hexagonal hafnium diselenide (space group P63/mmc, No. 194)
functional: optPBE-vdW
unit cell volume: 158.1 Å³
number of atoms in the cell: 6

rhombohedral lead plutonium fluoride (PbPuF6) (space group R-3m, No. 166)
functional: r2SCAN+U
unit cell volume (hexagonal axes, 24 atoms): 587.3 Å³
volume per atom: 24.47 Å³